{"compound": "tetragonal SmMn4Al8", "space_group": "I4/mmm", "method": "r2SCAN meta-GGA", "ΔH_f [eV atom⁻¹]": -0.36}